PBEsol gives CaScGa in P6₃/mmc a lowest zone-center optical phonon frequency (negative if imaginary) of 51.10 cm-1. r2SCAN predicts that MgGaSnS₄ in Imma has a real part of the dielectric function at 633 nm of 6.4 and an imaginary dielectric function ε2(633 nm) of 0.98. r2SCAN predicts that LaHg3P3 in P63/mmc has a volume of 24.3 Å3/atom. HSE06 gives ZrNb₃C₃ in R3m a formation energy from the elements of -0.69 eV/atom. r2SCAN+rVV10 gives amorphous Si58Al33B9 oxide (remark: a learned potential made the glass; this method failed its lab check; its conductivities tend to be low) a harmonic (Allen-Feldman) thermal conductivity at 100 K of 0.433 W/mK, a harmonic (Allen-Feldman) thermal conductivity at 150 K of 0.620 W/mK, a harmonic (Allen-Feldman) thermal conductivity at 200 K of 0.754 W/mK, a harmonic (Allen-Feldman) thermal conductivity at 250 K of 0.853 W/mK, a harmonic (Allen-Feldman) thermal conductivity at 400 K of 1.03 W/mK and a harmonic (Allen-Feldman) thermal conductivity at 500 K of 1.09 W/mK. r2SCAN with HSE06 band edges gives a Si substitutional on As in SrAs₂O₆ in P3̄1m (growth conditions most conducive to defect formation) a defect formation energy ΔHD,q (q = 0, EF = EV) of 2.16 eV and a defect formation energy ΔHD,q (q = -1, EF = EV) of 4.08 eV. r2SCAN gives In₅PAs₂Sb₂ in R3m (remark: metallic, and in good metals electrons carry most of the heat; the lattice part leaves out scattering by electrons, so may be too high) a lowest zone-center optical phonon frequency (negative if imaginary) of 27.54 cm-1, a mean κ_lat (T = 300 K) of 10.46 W/mK, a κL perpendicular to c at room temperature of 11.32 W/mK and an average lattice thermal conductivity of the isotopically pure crystal at room temperature of 10.50 W/mK. PBEsol predicts that V₃Mn₄Si in Pmmm has a formation energy from the elements of -0.43 eV/atom. PBEsol predicts that L10 NiPt has a ρ(300 K) of 4.4 μΩ·cm. r2SCAN gives CaMgPt2Ga2 in P-3m1 a L* value of 84, a CIELAB a* (+ red, − green) of -9, a color parameter b* of 17 and a colour coordinate C* (CIELAB) of 20. r2SCAN predicts that LiBa₅Nb₄O₁₅ in R3̄m (remark: metallic, and in good metals electrons carry most of the heat) has a Pugh's ratio B/G of 1.86, a longitudinal elastic wave velocity (vl) of 6.03 km/s, a transverse sound velocity of 3.37 km/s, a mean acoustic wave velocity of 3.76 km/s, a T_Debye of 465 K and a κph,min of 1.2 W/mK. r2SCAN + SOC gives hole-type charge carriers in CaZnSbF in P4/nmm (remark: The undoped crystal's own electrons and holes change the coefficient by 10 μV/K or more up to 10¹⁹ per cm³ at 600 K and up to 10¹⁹ at 900 K, and the second set's often at heavier doping and lower temperature too. Those values, of which some even have their sign reversed, hang on the gap, and on giving electrons and holes the same relaxation time. r2SCAN usually makes a gap too narrow. HSE06 gives these bands a gap of 0.76 eV) a (S²σ/τ)_max at room temperature of 32 ×10¹⁰ W/(m K² s), a (S²σ/τ)_max at T = 600 K of 64 ×10¹⁰ W/(m K² s) and a (S²σ/τ)_max at T = 900 K of 92 ×10¹⁰ W/(m K² s).